Calculated properties

| Crystal | Space group | Theory | Result |
|---|---|---|---|
| AlZn2Co5B2 | P4/mbm | DFT (r2SCAN) | E_above_hull 104 meV per atom; cohesive energy 4.40 eV atom⁻¹; N(EF) 0.38 per eV per atom; Sommerfeld parameter γ from the bare DOS at EF 9.1 mJ/(mol K²); theoretical density 7.81 g cm⁻³ |
| SmNiSi3 | Cmmm | DFT (r2SCAN) | E_above_hull 0.0 meV per atom; N(EF) 0.24 per eV per atom; Sommerfeld parameter γ from the bare DOS at EF 2.80 mJ/(mol K²); theoretical density 5.82 g cm⁻³ |
| TiMnSi2 | Immm | DFT (r2SCAN) | E_above_hull 0.0 meV per atom; cohesive energy 4.89 eV atom⁻¹; N(EF) 0.42 per eV per atom; Sommerfeld parameter γ from the bare DOS at EF 3.92 mJ/(mol K²); theoretical density 5.05 g cm⁻³ |
| Sn4NiY | Cmmm | DFT (r2SCAN) | E_above_hull 55 meV per atom; cohesive energy 3.98 eV atom⁻¹; N(EF) 0.37 per eV per atom; Sommerfeld parameter γ from the bare DOS at EF 5.16 mJ/(mol K²); theoretical density 7.41 g cm⁻³; energy of formation including the spin-orbit interaction -0.346 eV atom⁻¹ |
| Mg6PtAg3 | P21/m | DFT (r2SCAN) | E_above_hull 47 meV per atom; cohesive energy 2.78 eV atom⁻¹; N(EF) 0.27 per eV per atom; Sommerfeld parameter γ from the bare DOS at EF 6.5 mJ/(mol K²); theoretical density 6.12 g cm⁻³; energy of formation including the spin-orbit interaction -0.319 eV atom⁻¹ |
| WNi5Pt6 | Immm | DFT (r2SCAN) | E_above_hull 0.0 meV per atom; cohesive energy 5.63 eV atom⁻¹; N(EF) 0.68 per eV per atom; Sommerfeld parameter γ from the bare DOS at EF 19.3 mJ/(mol K²); theoretical density 16.96 g cm⁻³; energy of formation including the spin-orbit interaction -0.179 eV atom⁻¹ |
| Pt9NiMg2 | P4/mmm | DFT (r2SCAN) | E_above_hull 6 meV per atom; cohesive energy 5.38 eV atom⁻¹; N(EF) 0.92 per eV per atom; Sommerfeld parameter γ from the bare DOS at EF 26.0 mJ/(mol K²); theoretical density 17.35 g cm⁻³; energy of formation including the spin-orbit interaction -0.426 eV atom⁻¹ |
| BaCa3Rh | Imm2 | DFT (r2SCAN) | E_above_hull 28 meV per atom; cohesive energy 2.96 eV atom⁻¹; N(EF) 0.58 per eV per atom; Sommerfeld parameter γ from the bare DOS at EF 6.80 mJ/(mol K²); theoretical density 3.20 g cm⁻³ |
| GaCuPdIr | F-43m | DFT (r2SCAN) | E_above_hull 34 meV per atom; cohesive energy 4.82 eV atom⁻¹; N(EF) 0.33 per eV per atom; Sommerfeld parameter γ from the bare DOS at EF 3.12 mJ/(mol K²); theoretical density 13.32 g cm⁻³; energy of formation including the spin-orbit interaction -0.324 eV atom⁻¹ |
| Ti2CSb | P63/mmc | DFT (r2SCAN) | E_above_hull 8 meV per atom; cohesive energy 5.65 eV atom⁻¹; N(EF) 0.64 per eV per atom; Sommerfeld parameter γ from the bare DOS at EF 6.08 mJ/(mol K²); theoretical density 6.38 g cm⁻³; energy of formation including the spin-orbit interaction -0.772 eV atom⁻¹ |
| NbCaO3 | R3c | DFT (r2SCAN) | E_above_hull 84 meV per atom; cohesive energy 6.44 eV atom⁻¹; N(EF) 0.32 per eV per atom; Sommerfeld parameter γ from the bare DOS at EF 3.75 mJ/(mol K²); theoretical density 4.84 g cm⁻³ |
| Cu2TeS | P-4m2 | DFT (r2SCAN) | E_above_hull 1 meV per atom; cohesive energy 3.44 eV atom⁻¹; N(EF) 0.57 per eV per atom; Sommerfeld parameter γ from the bare DOS at EF 5.36 mJ/(mol K²); theoretical density 5.77 g cm⁻³; energy of formation including the spin-orbit interaction -0.192 eV atom⁻¹ |
| Ga2Pt3Mg | P6/mmm | DFT (r2SCAN) | E_above_hull 42 meV per atom; cohesive energy 4.81 eV atom⁻¹; N(EF) 0.23 per eV per atom; Sommerfeld parameter γ from the bare DOS at EF 3.24 mJ/(mol K²); theoretical density 11.65 g cm⁻³; energy of formation including the spin-orbit interaction -0.714 eV atom⁻¹ |
| Sn2PtCa8 | C2/m | DFT (r2SCAN) | E_above_hull 53 meV per atom; cohesive energy 3.22 eV atom⁻¹; N(EF) 0.30 per eV per atom; Sommerfeld parameter γ from the bare DOS at EF 7.8 mJ/(mol K²); theoretical density 3.67 g cm⁻³; energy of formation including the spin-orbit interaction -0.594 eV atom⁻¹ |
| CoTm2Ge2 | C2/m | DFT (r2SCAN) | E_above_hull 14 meV per atom; N(EF) 0.46 per eV per atom; Sommerfeld parameter γ from the bare DOS at EF 5.40 mJ/(mol K²); theoretical density 9.58 g cm⁻³; μ_net without 4f moments 0.00 μB per formula unit |
| V3TaSe8 | P-6m2 | r2SCAN+rVV10 | E_above_hull 29 meV per atom; cohesive energy 4.60 eV atom⁻¹; N(EF) 0.15 per eV per atom; Sommerfeld parameter γ from the bare DOS at EF 4.2 mJ/(mol K²); theoretical density 6.37 g cm⁻³; energy of formation including the spin-orbit interaction -0.866 eV atom⁻¹ |